Computed values

TiV (P2_1/m)
functional: r2SCAN+rVV10
cell volume V: 188.5 Å³
number of formula units Z: 6

GeSiO4 (Pmn21)
functional: MACE-MPA-0 (machine-learned potential)
volume of the conventional unit cell (12 atoms): 106.6 Å³
volume per atom: 8.886 Å³

MnGa2SbO8 (Cmmm)
functional: DFT (r2SCAN)
cell volume V (Z = 2): 244.6 Å³
volume per atom: 10.19 Å³

LiBa2TcO6 (Fm-3m)
functional: r2SCAN+rVV10
conventional cell volume (40 atoms): 521.2 Å³

wurtzite InAs (P63mc)
functional: DFT-PBE
unit cell volume: 119.3 Å³
number of formula units Z: 2

SrAu2GeO4 (I222)
functional: DFT (r2SCAN)
volume of the unit cell (16 atoms): 261.3 Å³
volume per atom: 16.33 Å³

Nb4MnMo (P2/m)
functional: DFT (r2SCAN)
unit cell volume: 98.20 Å³
number of formula units Z: 1

K3SbTe3Se (R3m)
functional: r2SCAN+rVV10
unit-cell volume (hexagonal axes): 871.7 Å³
number of formula units Z: 3
volume per atom: 36.32 Å³